{"compound": "trigonal ordered Rb0.5Na0.5ZnP", "space_group": "P-3m1, #164", "system": "oxygen dopant on a phosphorus site, in the growth that favours it most", "method": "r2SCAN with HSE06 band edges", "defect formation energy with EF halfway between the VBM and CBM [eV]": 2.49}
{"compound": "monoclinic Nb6C5", "space_group": "C2/m, #12", "method": "r2SCAN meta-GGA", "perceptual lightness L*": 81, "CIELAB a* (+ red, − green)": 0.00, "colour coordinate b*": 6, "CIELAB chroma C*": 6}
{"compound": "Zr3Ge", "space_group": "P42/n", "method": "r2SCAN meta-GGA", "phonon cut-off frequency ν_max [cm⁻¹]": 244, "average phonon frequency ⟨ω⟩ [cm⁻¹]": 154, "Debye temperature ΘD based on the mean phonon frequency ⟨ω⟩ [K]": 295, "widest gap in the phonon density of states [cm⁻¹]": 0, "vibrational zero-point energy [meV/atom]": 28.6, "isochoric specific heat capacity (298 K) [J/(g K)]": 0.274}
{"compound": "rutile tin(IV) oxide", "system": "gold diffusing interstitially, q = +3", "method": "r2SCAN meta-GGA", "[0 0 1] migration barrier [eV]": 0.85, "upper bound to the energy barrier for migration in three dimensions [eV]": 1.38}
{"compound": "rhombohedral Lu6IrO12", "space_group": "R-3, #148", "method": "r2SCAN meta-GGA", "single-crystal elastic constant C15 [GPa]": 7.9}
{"compound": "RhO(OH)", "space_group": "Pmn21", "method": "r2SCAN meta-GGA", "CBM effective mass [m0]": 1.80}
{"compound": "orthorhombic GdCuO3", "space_group": "Pnma, #62", "method": "r2SCAN meta-GGA", "remark": "may be too low, without LO-TO splitting", "phonon cut-off frequency ν_max [cm⁻¹]": 635}
{"compound": "ZrSiPo", "space_group": "P4/nmm", "method": "HSE06 hybrid DFT", "calculated Eg [eV]": 0.00}